First-principles data

[AM05] Ag3BiSe4 (P-43m): unit-cell volume (Z = 1) = 227.9 Å³
[HSE06] CdSe2Zn (Pmn21): unit cell volume = 216.7 Å³, number of formula units Z = 2